orthorhombic Ni<sub>3</sub>Al<sub>5</sub> (Cmmm) by PBEsol+DMFT => Sommerfeld coefficient 5.952 mJ/(mol K²)